Simulation summary

Formula & Space group & Method & Remark & Total spin moment [μB/formula unit] \\
\hline
Mn3CoPt2Ni2 & C2/m & revPBE & another spin order may be lower & 13.31 \\